According to revTPSS, CsKPt3Se4 (space group Fmm2, No. 42) has a conventional cell volume of 1052 Å³, a number of formula units Z of 4 and a volume per atom of 29.22 Å³.